First-principles data

When WO3 [P4/nmm] is calculated with rev-vdW-DF2, the unit cell volume is 111.1 Å³, the number of formula units Z is 2 and the volume per atom is 13.89 Å³.
We ran r2SCAN+D3(BJ)-ATM+SOC on CaNRh [P4/mmm] and found that its cell volume V (Z = 1) is 47.68 Å³ and its volume per atom is 15.89 Å³.
We ran vdW-DF2 on BiIn [F-43m] and found that its unit cell volume is 359.8 Å³ and its number of formula units Z is 4.
We ran r2SCAN on O11Ta2Tl2WZr [P-1] and found that its unit-cell volume is 437.9 Å³ and its number of formula units Z is 2.